1. MoTc2Ga (space group No. 131), spin-orbit: if heavy: r²SCAN with the coupling to phonons Sommerfeld constant from r2SCAN with any spin-orbit coupling correction included 8.72 mJ/(mol K²)
2. In3Se4 (space group No. 166): r²SCAN with the coupling to phonons Sommerfeld constant from r2SCAN with any spin-orbit coupling correction included 3.93 mJ/(mol K²)
3. Mg2ZrIn3 (space group Cmmm): r²SCAN with the coupling to phonons Sommerfeld constant from r2SCAN with any spin-orbit coupling correction included 5.32 mJ/(mol K²)
4. YRuSi3 (space group No. 107), spin-orbit: if heavy: r²SCAN with the coupling to phonons Sommerfeld constant from r2SCAN with any spin-orbit coupling correction included 6.90 mJ/(mol K²)
5. Ag3Au5 (space group No. 65): Eliashberg theory (on r²SCAN's linear response, with PBEsol's spin-orbit correction) Sommerfeld constant from r2SCAN with any spin-orbit coupling correction included 6.27 mJ/(mol K²), Tc (anisotropic Eliashberg, r2SCAN, any SOC correction included) 0.0 K, λe-ph 0.21, Tc (iso. Eliashberg, r2SCAN, incl. any SOC correction) 0.0 K, product λ⟨ω²⟩ of EPC constant and mean square phonon frequency in r2SCAN, with any SOC correction 23 meV², Allen–Dynes logarithmic average frequency 9.1 meV
6. SrCoGa4 (space group Pmma): r²SCAN with the coupling to phonons Sommerfeld constant from r2SCAN with any spin-orbit coupling correction included 7.30 mJ/(mol K²)